Calculated properties

tetragonal LiSc4Se5 [I4/m, #87] | r2SCAN+rVV10 | crystallographic density Dx 4.83 g/cm³ | energy above the convex hull of competing phases 3 meV per atom | cohesive energy Ec 5.06 eV atom⁻¹ | total DOS at the Fermi energy 0.38 per eV per atom